## La$_{5}$AgPb$_{3}$ (space group P6$_{3}$/mcm)
MACE-MPA-0 (machine-learned potential) results
volume of the unit cell: 588.4 Å³
number of formula units Z: 2

## InBAsSb (space group R3m)
LAK results
unit cell volume (hexagonal axes, Z = 3): 292.8 Å³

## HfRuI2Br4 (space group C2/m)
HSE06+D3 results
cell volume V (Z = 2): 531.0 Å³

## ordered CdS$_{0.5}$Te$_{0.5}$ (space group I$\bar{4}$2d)
hybrid DFT (HSE06) results
volume of the unit cell: 480.2 Å³
number of atoms in the cell: 16

## calcium hydroxide (Ca(OH)$_{2}$) (space group Fdd2)
r2SCAN+rVV10 results
unit cell volume (40 atoms): 407.2 Å³

## scandium niobate (ScNbO$_{4}$) (space group P$\bar{4}$m2)
DFT (PBE) results
conventional cell volume (6 atoms): 64.76 Å³

## K$_{4}$CuAgSb$_{2}$ (space group C2/m)
DFT (LDA) results
cell volume (16 atoms): 476.4 Å³
volume per atom: 29.78 Å³

## LiRu$_{9}$Pd$_{2}$ (space group P$\bar{6}$m2)
DFT (r2SCAN) results
cell volume (12 atoms): 163.8 Å³

## Co$_{2}$HfSi$_{2}$ (space group I4/mmm)
PET-OMat-S (machine-learned potential) results
volume of the unit cell (Z = 2): 133.6 Å³
volume per atom: 13.36 Å³

## rubidium lead bromide (RbPbBr$_{3}$) (space group R$\bar{3}$c)
hybrid DFT (HSE06) results
volume of the unit cell (hexagonal axes, 30 atoms): 1201 Å³

## L11 PtAg (space group R-3m)
DFT (PBE) results
conventional cell volume (hexagonal axes): 98.41 Å³
number of formula units Z: 3
volume per atom: 16.40 Å³

## InYTe$_{2}$ (space group P4/mmm)
SevenNet-0 (machine-learned potential) results
unit cell volume (Z = 1): 120.8 Å³

## Ta2W3 (space group C2/m)
DFT (PBEsol) results
conventional cell volume: 163.5 Å³
number of atoms in the cell: 10

## LaTa2Ir2 (space group I4/mmm)
DFT (r2SCAN) results
volume of the unit cell: 212.6 Å³
number of formula units Z: 2

## Nd2HgSiO6 (space group P4/mmm)
MACE-MPA-0 (machine-learned potential) results
unit-cell volume: 130.7 Å³
number of atoms in the cell: 10

## Cs$_{6}$HgC$_{48}$ (space group P6/mmm)
DFT (r2SCAN) results
cell volume V: 770.5 Å³
number of atoms in the cell: 55
volume per atom: 14.01 Å³